First-principles data

[GGA-PBEsol] La2Pt2SbP [No. 156]: volume of the unit cell = 136.4 Å³, number of atoms in the cell = 6
[r2SCAN meta-GGA] Cu2In3Sn [No. 42]: volume of the unit cell (24 atoms) = 473.0 Å³, volume per atom = 19.71 Å³
[GGA-PBEsol] SnGe [No. 119]: volume of the unit cell = 90.34 Å³, number of formula units Z = 2
[r2SCAN meta-GGA] Cr2SbO3(BO3) [No. 146]: volume of the unit cell (hexagonal axes) = 372.0 Å³, number of atoms in the cell = 30, volume per atom = 12.40 Å³
[GGA-PBEsol] Sc2FePd [No. 123]: volume of the unit cell (Z = 1) = 63.27 Å³
[MACE-MPA-0 (machine-learned potential)] InGaAlSb3 [No. 8]: volume of the unit cell (Z = 4) = 762.2 Å³, volume per atom = 31.76 Å³
[GFN1-xTB (tight binding)] B3AlNP3 [Amm2]: volume of the unit cell (Z = 2) = 195.5 Å³
[r2SCAN meta-GGA] BaRh [No. 194]: volume of the unit cell = 119.9 Å³, number of atoms in the cell = 4, volume per atom = 29.98 Å³
[rVV10] 1T-titanium(IV) selenide: volume of the unit cell (Z = 1) = 67.30 Å³, volume per atom = 22.43 Å³
[GGA-PBE] Ni9Pt2Pd [P4/mmm]: volume of the unit cell = 146.0 Å³, number of formula units Z = 1, volume per atom = 12.17 Å³
[r2SCAN meta-GGA] HgZnS2 [P3m1]: volume of the unit cell = 181.1 Å³, number of formula units Z = 2
[r2SCAN meta-GGA] Cu7GaAl6O14 [R-3]: volume of the unit cell (hexagonal axes, Z = 3) = 843.4 Å³